DFT results

Crystal; Space group; Case; Method; Remark; Result
cubic Cl6Cs2NaV; Fm-3m; -; r²SCAN+U+rVV10; -; "density of states effective mass for electrons 5.4 mₑ; conduction band effective density of states Nc at room temperature 3.2e+20 cm^-3; energy separation to the next conduction band of the same spin 1.24 eV; energy offset to the CBM of the other spin channel 1.18 eV; hole mass 6.6 mₑ; hole density-of-states effective mass 6.3 mₑ"
hexagonal HfP4V6; P-6m2; -; DFT (LDA); doubtful: it includes the strain energy of another functional's geometry; formation energy from the elements -0.9 eV atom⁻¹
monoclinic As5Cs2Ga3O18; C2/c; -; r²SCAN shifted to the HSE06 gap; -; "direct absorption onset at α = 1 μm⁻¹ 5.39 eV; computed offset of the absorption onset above the band gap 0.64 eV; direct absorption onset at α = 10 μm⁻¹ 6.28 eV; absorption coefficient at 589 nm from direct transitions 0.00 per μm; theoretical maximum power conversion efficiency of a 0.5 μm thick solar cell from direct absorption 0.0 %"
trigonal arsenic telluride; P-31c; -; r²SCAN+rVV10; -; magnetic moment per atom 0.0 μ_B/atom
KSn5Br11; C2/m; -; r²SCAN+rVV10; -; "hull distance 74 meV per atom; energy of cohesion 2.94 eV atom⁻¹; crystal density 4.45 g cm⁻³; DFT+SOC formation energy -0.894 eV atom⁻¹"
tetragonal In2MoO6; P42/mnm; electrons; HSE06 with spin–orbit coupling; -; "peak thermoelectric power factor per relaxation time at room temperature 3.8 ×10¹⁰ W/(m K² s); peak thermoelectric power factor per relaxation time at 600 K 11 ×10¹⁰ W/(m K² s); peak thermoelectric power factor per relaxation time at 900 K 19 ×10¹⁰ W/(m K² s)"
NiPt2Cu; P4/mmm; -; DFT (r2SCAN); -; "magnitude of CQ(Cu) 3.25 MHz; highest NQR transition frequency for Cu 1.62 MHz"
Sc3WN; Pm-3m; -; DFT (r2SCAN); -; formation energy from the elements -0.5 eV atom⁻¹
orthorhombic HfRuTi; Amm2; 99Ru Mössbauer spectrum; DFT (r2SCAN); -; ⟨δ⟩ relative to Ru metal 0.01 mm/s
trigonal CrO6RbTe; P312; -; DFT (PBEsol); -; "elastic modulus C44 12.75 GPa; largest on-site spin moment 0.983 Bohr magnetons; E_MCA (positive: easy axis, negative: easy plane) -0.012 meV per atom; magneto-crystalline anisotropy energy (MAE) per volume (positive values favour an easy axis) -0.124 MJ/m³; orbital moment of the most magnetic element -0.004 Bohr magnetons; isotropic Poisson ratio (VRH) 0.314"
FeWO3N; P-1; -; r²SCAN+U; -; magnetic moment per atom 0.0 μ_B/atom
orthorhombic ClI3Np; Cmcm; -; r²SCAN+rVV10; -; hole effective mass along the a axis 0.96 mₑ
tetragonal AgAu5Si; P4/mmm; -; DFT (r2SCAN); -; "lightness (L*) 88; CIELAB a* (+ red, − green) 0.00; b* coordinate in CIELAB colour space 14; chroma (C*ab) 14"
tetragonal Al2BiSb; I-42d; -; r²SCAN+rVV10; -; "Al c-axis RMS displacement at 298 K 0.112 Å; rms vibrational amplitude of aluminum in a direction perpendicular to c at 298 K 0.113 Å; Bi c-axis RMS displacement at 298 K 0.106 Å; rms vibrational amplitude of bismuth in a direction perpendicular to c at 298 K 0.107 Å; Sb c-axis RMS displacement at 298 K 0.102 Å; rms vibrational amplitude of antimony in a direction perpendicular to c at 298 K 0.104 Å"
orthorhombic Cu4Pd3Ti4; Immm; -; DFT (r2SCAN); -; "dNN(Cu–Cu) 2.59 Å; distance between the nearest titanium and copper atoms 2.59 Å; distance between the nearest palladium and copper atoms 2.68 Å; distance between the nearest titanium and palladium atoms 2.68 Å"
ZrCuGeAs; P4/nmm; (112) surface; DFT (r2SCAN); -; WF 4.4 eV
PtIn6Ge2O9; Fm-3m; Cr on Pt's site; r²SCAN with HSE06 band edges; -; "(+/0) charge transition level above the VBM 0.70 eV; (+/0) charge transition level below the CBM 1.85 eV; (0/-) charge transition level above the VBM 0.90 eV; (0/-) charge transition level below the CBM 1.65 eV"
Ag2BeGeSe4; I-4; N on Se's site; r²SCAN with HSE06 band edges; -; "(0/-) charge transition level above the VBM 0.06 eV; (0/-) charge transition level below the CBM 1.64 eV"
monoclinic Be2Br6Hg; C2/c; -; r²SCAN+rVV10; -; formation energy from the elements -0.9 eV atom⁻¹
monoclinic Cd3Mg2S4Se; Cm; -; DFT (PBEsol); -; conduction-band effective mass 0.17 mₑ
monoclinic MgN2Pu; C2/m; -; DFT (r2SCAN); -; Pu spin moment magnitude (with SOC) 3.39 Bohr magnetons
trigonal AgP2ScSe6; P-31c; electrons; HSE06 with spin–orbit coupling; -; "peak thermoelectric power factor per relaxation time at room temperature 14 ×10¹⁰ W/(m K² s); peak thermoelectric power factor per relaxation time at 600 K 23 ×10¹⁰ W/(m K² s); peak thermoelectric power factor per relaxation time at 900 K 27 ×10¹⁰ W/(m K² s)"
CsCuSe; Cmcm; +2.4% uniaxial strain along [100]; DFT (PBEsol); without LO-TO splitting; highest phonon wavenumber at q = 0 (without LO–TO splitting) 340 cm^-1
orthorhombic MnS5Sr2Zr; Cmc21; temperature: 600 K; DFT (r2SCAN); -; "lattice thermal conductivity κL of an individual 100 nm crystallite along the a axis 1.2 W/m-K; lattice contribution to the thermal conductivity along b within one grain of size 100 nm 0.58 W/m-K; intragranular κ_lat along the c axis (grain size 100 nm) 0.49 W/m-K"
Cs2SnCl4Br2; C2/m; -; vdW-DF2; -; formation energy from the elements -1.6 eV atom⁻¹
LaNi2Sn; Pmma; -; DFT (r2SCAN); -; density of states at the Fermi level 0.77 per eV per atom
orthorhombic N2ScY; Cmmm; -; SCAN; doubtful: it includes the strain energy of another functional's geometry; formation energy from the elements -2.1 eV atom⁻¹
tetragonal Al3Au4La2Si; P-4m2; -; DFT (r2SCAN); metallic, and in good metals electrons carry most of the heat; "Pugh ratio (K/G) 2.40; longitudinal sound velocity 4.13 km s⁻¹; transverse wave speed cT 2.14 km s⁻¹; mean sound velocity vm 2.39 km s⁻¹; characteristic Debye temperature Θ 260 K; minimum phonon thermal conductivity 0.62 W/m-K"
Nb3Rh on N-terminated diamond(001); -; -; r²SCAN with HSE06 band edges; this method failed its lab check; "electron injection barrier 3.26 eV; hole injection barrier 2.03 eV"
PdGe on top of 4H-SiC(0001); -; -; DFT (r2SCAN); -; interfacial energy γ 1.60 J/m^2
monoclinic Ce3N6Pa2Pu; C2/m; -; DFT (r2SCAN); -; "Ce spin moment magnitude (with SOC) 0.62 Bohr magnetons; Pu spin moment magnitude (with SOC) 4.04 Bohr magnetons"
rhombohedral Na3PSSe3; R3m; -; DFT (PBEsol); without LO-TO splitting; highest phonon wavenumber at q = 0 (without LO–TO splitting) 515 cm^-1